First-principles data

Q: What does vdW-DF give for VReSe3Te [Pm] ((001) in-plane biaxial strain of -2%)?
A: The DOS near E_F (about ±0.2 eV) is 0.374 states/eV per atom.